First-principles data

r2SCAN+rVV10 run on O3-lithium chromium oxide finished: density = 4.40 g/cm³, energy above competing phases = -129 meV/atom, cohesive energy = 5.24 eV/atom
r2SCAN+U run on γ-lead orthovanadate finished: density = 7.48 g/cm³, energy above competing phases = 22 meV/atom
r²SCAN run on tetragonal Ca1 Sc1 Si1 [#139] finished: density = 2.57 g/cm³, cohesive energy = 4.18 eV/atom, states at Fermi level = 0.433 per eV per atom
r2SCAN+rVV10 run on hexagonal ordered Ba0.5Sr0.5As [#194] finished: density = 4.65 g/cm³, energy above competing phases = 13 meV/atom, cohesive energy = 3.86 eV/atom
r²SCAN run on TlCl2 [P42/mnm] finished: density = 4.96 g/cm³, energy above competing phases = 144 meV/atom, cohesive energy = 2.42 eV/atom, states at Fermi level = 0.59 per eV per atom; vs experimental value: TlCl2 (scheelite type, I41/a): density = 4.64 g/cm³
PBE+U run on Ni2(AsO4)F [I41/amd] finished: density = 4.56 g/cm³
GGA-PBE run on BaSi [Cmcm] finished: density = 4.35 g/cm³, energy above competing phases = -39 meV/atom, cohesive energy = 3.67 eV/atom, states at Fermi level = 0.32 per eV per atom; vs experimental value: density = 4.433 g/cm³ (X-ray)
r2SCAN+D4 run on hexagonal H1 Se1 Y1 [#187] finished: density = 5.66 g/cm³
GGA-PBEsol run on cubic O3 Se1 Zn4 [#215] finished: density = 5.748 g/cm³, mean distance to the nearest neighbour = 2.060 Å, lattice constant a = 4.823 Å, mean distance from Se to its 4 nearest neighbours = 2.323 Å, mean distance from O to its 4 nearest neighbours = 2.023 Å
r2SCAN+rVV10 run on zinc-blende aluminum antimonide finished: density = 4.23 g/cm³, energy above competing phases = -232 meV/atom, cohesive energy = 3.50 eV/atom; vs experimental value: density = 4.28 g/cm³, cohesive energy = 160 kcal/mol
GGA-PBE run on ThIrSi [P4/nmm] finished: density = 12.39 g/cm³, cohesive energy = 6.94 eV/atom, states at Fermi level = 0.79 per eV per atom
GGA-PBE run on tetragonal HfGeO4 (hafnium germanate) [#141] finished: density = 7.30 g/cm³, energy above competing phases = -7 meV/atom, cohesive energy = 6.31 eV/atom